According to r²SCAN with HSE06 band edges, Li on Sr's site in SrCaZnP2 (Cmc21) (in the growth that favours it most) has a defect formation energy E^f for a mid-gap Fermi level of 0.99 eV.